Simulation summary

[PBEsol] triclinic AgO8Ta3 [#2]: unit cell volume (24 atoms) = 336.0 Å³
[PBEsol] monoclinic Cd3Se2Sn3Te4 [#12]: volume of the unit cell = 657.3 Å³, number of atoms in the cell = 24, volume per atom = 27.39 Å³
[rVV10] HfVS4 [P-3m1]: cell volume (Z = 1) = 122.4 Å³, volume per atom = 20.40 Å³
[PBEsol] hexagonal GePdPt [#189]: cell volume V (Z = 3) = 135.5 Å³
[PBEsol] monoclinic LiMg3O4Rb [#8]: cell volume V = 227.7 Å³, number of atoms in the cell = 18
[PET-MAD-S 1.6 (machine-learned potential)] tetragonal Au2Si2Y [#139]: volume of the conventional unit cell = 183.7 Å³, number of atoms in the cell = 10, volume per atom = 18.37 Å³
[rev-vdW-DF2] MoWTe4 [C2/m]: volume of the unit cell = 609.9 Å³, number of formula units Z = 4
[MACE-MPA-0 (machine-learned potential)] Sr2MnO3F [P4/nmm] (remark: not the ground state): unit cell volume (14 atoms) = 203.4 Å³, volume per atom = 14.53 Å³
[HSE06+D3] tetragonal InNaTe4Zn2 [#121]: cell volume (16 atoms) = 502.1 Å³
[PET-OMAD-S (machine-learned potential)] monoclinic ruthenium monosilicide (RuSi) [#14]: cell volume = 101.9 Å³, number of formula units Z = 4
[PBEsol] tetragonal BiNaTe2 [#123]: unit cell volume = 123.7 Å³, number of atoms in the cell = 4
[rigid-ion Morse (force field)] rock-salt SrO [Fm-3m]: unit cell volume (Z = 4) = 136.2 Å³